Calculated properties

When Mn(CO3)(O2) (space group P1) is calculated with r²SCAN+U+rVV10, the longitudinal sound speed is 4.18 km/s, the transverse sound speed is 2.36 km/s, the mean sound speed is 2.62 km/s, the Debye temperature is 339 K and the minimum lattice thermal conductivity is 0.93 W/(m K).